Computed values

triclinic SiAsS (space group P-1, #2); rev-vdW-DF2; unit-cell volume (Z = 2) 138.6 Å³
orthorhombic Cs<sub>4</sub>Li<sub>3</sub>AlAs<sub>2</sub>Te<sub>2</sub> (space group Pccm, #49); r2SCAN+rVV10; unit-cell volume 753.6 Å³; number of formula units Z 2
trigonal Hf<sub>3</sub>W<sub>3</sub>CN<sub>5</sub> (space group P3m1, #156); GGA-PBE; unit-cell volume (Z = 1) 132.5 Å³
tetragonal HfTiGe (space group P4/nmm, #129); r²SCAN; unit-cell volume 105.7 Å³; number of formula units Z 2; volume per atom 17.61 Å³